Within DFT (PBE), Co5Cu3 in P-6m2 (remark: another spin order may be lower) is found to have a net moment per formula unit of 8.22 μB.